Simulation summary

Compound; Symmetry; Method; Remark; ΔEf [eV/atom]; experimental value
NiAs-type magnesium telluride; P63/mmc, hexagonal; HSEsol; -; -1.01; MgTe (wurtzite (B4), P63mc): formation enthalpy -208 kJ/mol (298 K)
C7H5Br2NO2; P-1, triclinic; rVV10; -; -0.23; -
Ba6Ge2Bi; Immm; r²SCAN; -; -0.69; -
Ag2NiTeO6; R3; r²SCANh; -; -0.77; -
D022 VNi3; -; optB86b-vdW; -; -0.26; -
BaMn4FeGeP2; P4/mmm, tetragonal; r²SCAN; -; -0.57; -
CdY2Ag; P4/mmm, tetragonal; PET-OMat-S (machine-learned potential); -; -0.36; -
RbNiSe2; I-4m2, tetragonal; r²SCAN+rVV10; -; -0.63; -
SbAl7P2As6; Pm, monoclinic; LAK; doubtful: it includes the strain energy of another functional's geometry; -0.44; -
Ag2Te2Se; C2/m; r²SCAN; -; -0.01; -
PdAl2; Pnma, orthorhombic; r²SCAN; -; -0.62; -
Ag4AuAl; Cmmm, orthorhombic; r²SCAN; -; -0.09; -
Hf2Si3C5; I-4m2; rev-vdW-DF2; doubtful: it includes the strain energy of another functional's geometry; -0.20; -
HfTaNbIr; F-43m; r²SCAN+SOC; -; -0.49; -
Be2Si2BiAs3; C2; TPSS; -; -0.03; -
ScZrNi4Al2; P-6m2; TM; -; -0.56; -
AgIn3Sb2Se2; P-4m2; r²SCAN; -; -0.35; -
Ti6Fe4ZnIn; I4/mmm, tetragonal; r²SCAN; -; -0.18; -
Hf2O; P-3m1, trigonal; GGA-PBEsol; -; -1.78; -
InGa3Se4; Pm-3m; GAM; -; -0.20; -
Co6Ni5; P-1, triclinic; MACE-MPA-0 (machine-learned potential); -; 0.00; -
CaAgAl6; P4/mmm, tetragonal; GGA-PBEsol; -; -0.13; -
Ba2ZnGa3Al4; P-4m2, tetragonal; r²SCAN; -; -0.39; -
cerium tetraboride; P4/mbm, tetragonal; vdW-DF-cx; -; -0.64; -